{"formula": "Pt2MgCa2", "sg": "Immm", "xc": "DFT (r2SCAN)", "plasma energy ħω_p along a [eV]": 5.3, "b-axis plasma energy [eV]": 5.5, "c-axis plasma frequency [eV]": 4.2}
{"formula": "Au2Ho", "sg": "I4/mmm", "xc": "DFT (r2SCAN)", "plasma energy ħω_p along a [eV]": 5.0, "c-axis plasma frequency [eV]": 5.3}
{"formula": "NiAs-type ScTe", "xc": "PBEsol + SOC", "plasma energy ħω_p along a [eV]": 2.9, "c-axis plasma frequency [eV]": 3.7}
{"formula": "full-Heusler MnRu2Ge", "xc": "DFT (PBEsol)", "ħω_p for each spin channel [eV]": 2.5, "density of states at the Fermi level per spin [per eV per atom]": 0.32, "electron–phonon coupling constant λ for each spin channel": 0.46, "transport EPC parameter in each spin channel": 0.44}
{"formula": "RuDyAsO", "sg": "P4/nmm", "xc": "DFT (r2SCAN)", "plasma frequency ωp [eV]": 2.8, "⟨v_F²⟩^(1/2) [×10⁶ m/s]": 0.46, "ω_log [meV]": 15, "Allen–Dynes root-mean-square phonon frequency ω2 [meV]": 21, "product λ⟨ω²⟩ of electron-phonon coupling strength and mean-square phonon energy [meV²]": 91, "λ-weighted median phonon energy [meV]": 18}
{"formula": "Au2Nb3", "sg": "I4/mmm", "xc": "DFT (r2SCAN)", "plasma energy ħω_p along a [eV]": 4.6, "c-axis plasma frequency [eV]": 3.6}
{"formula": "GaRu4Zr2Sc", "sg": "R-3m", "xc": "DFT (r2SCAN)", "plasma frequency ωp [eV]": 4.1, "⟨v_F²⟩^(1/2) [×10⁶ m/s]": 0.47, "spin-summed Fermi-level DOS [per eV per atom]": 0.46, "λep": 0.23, "transport EPC parameter": 0.22, "energy below which phonons contribute 50% of the transport coupling constant λtr [meV]": 18}
{"formula": "LaAuSb2", "sg": "P4/nmm", "xc": "PBEsol + SOC", "plasma energy ħω_p along a [eV]": 4.7, "c-axis plasma frequency [eV]": 1.9}
{"formula": "WSi", "sg": "P4/nmm", "xc": "DFT (r2SCAN)", "plasma frequency ωp [eV]": 3.4, "⟨v_F²⟩^(1/2) [×10⁶ m/s]": 0.60, "spin-summed Fermi-level DOS [per eV per atom]": 0.17, "λep": 0.16, "transport EPC parameter": 0.16, "energy below which phonons contribute 50% of the transport coupling constant λtr [meV]": 21}
{"formula": "Au4ZrMg2Y", "sg": "P4/mmm", "xc": "PBEsol + SOC", "plasma frequency ωp [eV]": 4.9, "⟨v_F²⟩^(1/2) [×10⁶ m/s]": 0.56, "spin-summed Fermi-level DOS [per eV per atom]": 0.57, "λep": 0.79, "transport EPC parameter": 0.81, "energy below which phonons contribute 50% of the transport coupling constant λtr [meV]": 5.0}
{"formula": "BiBa2Sb2", "sg": "Immm", "xc": "PBEsol + SOC", "plasma energy ħω_p along a [eV]": 2.4, "b-axis plasma energy [eV]": 5.1, "c-axis plasma frequency [eV]": 1.1}
{"formula": "Au3Sc", "sg": "Pmmn", "xc": "DFT (r2SCAN)", "plasma energy ħω_p along a [eV]": 5.2, "b-axis plasma energy [eV]": 5.2, "c-axis plasma frequency [eV]": 3.9}